{"compound": "GdWO4Cl", "space_group": "C2/m, monoclinic", "method": "r2SCAN+rVV10", "conventional cell volume (Z = 4) [Å³]": 495.0, "volume per atom [Å³]": 17.68}
{"compound": "Sn2PbSeTe2", "space_group": "P3m1, trigonal", "method": "PET-OMat-S (machine-learned potential)", "cell volume V (Z = 1) [Å³]": 192.8}
{"compound": "ZrBi", "space_group": "Cmcm", "method": "r2SCAN", "volume of the unit cell (24 atoms) [Å³]": 608.9}
{"compound": "LaC6", "space_group": "R-3m, rhombohedral", "method": "r2SCAN", "unit cell volume (hexagonal axes) [Å³]": 233.5, "number of atoms in the cell": 21}
{"compound": "Ca2Al2O5", "space_group": "Fmmm, orthorhombic", "method": "SevenNet-l3i5 (machine-learned potential)", "unit-cell volume [Å³]": 844.5, "number of atoms in the cell": 72}
{"compound": "CdB2GeO6", "space_group": "R-3", "method": "SCAN+rVV10", "cell volume V (hexagonal axes, 30 atoms) [Å³]": 289.1, "volume per atom [Å³]": 9.635}
{"compound": "Cs2KIrBr6", "space_group": "Fm-3m, cubic", "method": "MS-PBEl", "unit cell volume (40 atoms) [Å³]": 1526, "volume per atom [Å³]": 38.14}
{"compound": "tetragonal Pt2Si", "method": "r2SCAN", "cell volume V (6 atoms) [Å³]": 92.64, "volume per atom [Å³]": 15.44}
{"compound": "ordered Sn0.5Ge0.5", "space_group": "P63mc, hexagonal", "method": "GFN1-xTB (tight binding)", "unit cell volume (4 atoms) [Å³]": 113.1}
{"compound": "ordered In0.75Ga0.25N", "space_group": "Pm, monoclinic", "method": "GFN1-xTB (tight binding)", "volume of the conventional unit cell (8 atoms) [Å³]": 128.8}
{"compound": "CuPt2FeO4", "space_group": "C2/m, monoclinic", "method": "PBE", "cell volume [Å³]": 178.6, "number of formula units Z": 2}
{"compound": "MgZn3O4", "space_group": "P-4m2", "method": "PBEsol", "conventional cell volume [Å³]": 94.34, "number of formula units Z": 1}
{"compound": "WCoGe", "space_group": "Pnma", "method": "PBEsol", "cell volume V (12 atoms) [Å³]": 156.8, "volume per atom [Å³]": 13.07}
{"compound": "VReS2Te2", "space_group": "P-6m2, hexagonal", "method": "rev-vdW-DF2", "cell volume [Å³]": 121.1, "number of atoms in the cell": 6}
{"compound": "PaFe2B6", "space_group": "Immm", "method": "r2SCAN", "volume of the unit cell (Z = 2) [Å³]": 160.0}
{"compound": "Sr16MnV7O32", "space_group": "Pmmm, orthorhombic", "method": "r2SCAN+U", "conventional cell volume (Z = 1) [Å³]": 743.1, "volume per atom [Å³]": 13.27}
{"compound": "Li3Sr2CuSi2O8", "space_group": "P2", "method": "r2SCAN", "conventional cell volume (16 atoms) [Å³]": 180.8}
{"compound": "Zr2Fe2In", "space_group": "Cmmm, orthorhombic", "method": "r2SCAN", "volume of the conventional unit cell [Å³]": 182.5, "number of atoms in the cell": 10, "volume per atom [Å³]": 18.25}
{"compound": "ScTlS2", "space_group": "R-3m, rhombohedral", "method": "PBEsol", "unit cell volume (hexagonal axes) [Å³]": 267.2, "number of atoms in the cell": 12, "volume per atom [Å³]": 22.27}
{"compound": "Na2AuAgZn2", "space_group": "P-6m2, hexagonal", "method": "PBE", "unit cell volume (6 atoms) [Å³]": 119.3}
{"compound": "InCuP2O6", "space_group": "C2, monoclinic", "method": "MACE-MPA-0+D3(BJ) (machine-learned potential)", "conventional cell volume [Å³]": 264.5, "number of atoms in the cell": 20}
{"compound": "TaNb2Cr2Mo", "space_group": "Cmmm, orthorhombic", "method": "PBEsol", "cell volume [Å³]": 181.0, "number of formula units Z": 2}
{"compound": "Ga3BN2P2", "space_group": "P-4m2", "method": "PET-OMAD-S (machine-learned potential)", "volume of the unit cell [Å³]": 106.4, "number of formula units Z": 1}
{"compound": "Ti7CrAl4N4", "space_group": "P63mc, hexagonal", "method": "r2SCAN", "unit-cell volume [Å³]": 411.2, "number of formula units Z": 2, "volume per atom [Å³]": 12.85}
{"compound": "LiPH3Cl", "space_group": "P21/m, monoclinic", "method": "r2SCAN+rVV10", "cell volume V [Å³]": 170.5, "number of formula units Z": 2}
{"compound": "tetragonal YOF", "space_group": "P4/nmm", "method": "PET-OMat-S (machine-learned potential)", "unit-cell volume (Z = 2) [Å³]": 81.84, "volume per atom [Å³]": 13.64}
{"compound": "Bi2Ge2S5", "space_group": "P-1, triclinic", "method": "r2SCAN+rVV10", "conventional cell volume (54 atoms) [Å³]": 1315, "volume per atom [Å³]": 24.35}
{"compound": "HgGaI3Br", "space_group": "P-1, triclinic", "method": "optB86b-vdW", "unit cell volume (Z = 2) [Å³]": 438.7}
{"compound": "pyrite-type NiAs2", "space_group": "Pa-3", "method": "PET-OMat-S (machine-learned potential)", "cell volume [Å³]": 194.0, "number of atoms in the cell": 12}
{"compound": "Si6Ge5C", "space_group": "P31m, trigonal", "method": "PET-OMat-S (machine-learned potential)", "unit cell volume (Z = 1) [Å³]": 233.3}
{"compound": "InGaSTe", "space_group": "P-3m1", "method": "BEEF-vdW", "volume of the unit cell [Å³]": 247.1, "number of atoms in the cell": 8}
{"compound": "NiPS3", "space_group": "C2/m, monoclinic", "method": "LDA", "cell volume (20 atoms) [Å³]": 339.3}